Computed values

DD-RSH-CAM run on Hf2ON2 (I4/mmm), vacant N site (Va_N) (remark: further charges may be stable) finished: transition level above valence band (+3/+2) = 1.13 eV, transition level below conduction band (+3/+2) = 2.73 eV, transition level above valence band (+2/+1) = 1.70 eV, transition level below conduction band (+2/+1) = 2.16 eV, transition level above valence band (+1/0) = 3.82 eV, transition level below conduction band (+1/0) = 0.04 eV
r2SCAN with HSE06 band edges run on zinc-blende ZnSe (F-43m), Mo on Zn's site finished: zero phonon line (electron capture at charge +2) = 1.51 eV, relaxation energy (electron capture at charge +2) = 0.35 eV, mean phonon energy (electron capture at charge +2) = 20 meV, lower bound on the Huang Rhys factor (electron capture at charge +2) = 17.2, classical barrier to nonradiative capture (electron capture at charge +2) = 0.97 eV, emission peak if radiative (electron capture at charge +2) = 1.16 eV
r2SCAN run on MnFe3Co4 (Im-3m), neutral Co vacancy, Co-rich finished: unrelaxed formation energy = 2.49 eV, change of net moment = -2.7 μB
G0W0+BSE run on BaGeAs2O8 (C2/m) finished: binding energy of the lowest direct exciton = 0.977 eV, energy of the lowest bright exciton = 5.620 eV, refractive index at 589 nm with excitons = 1.746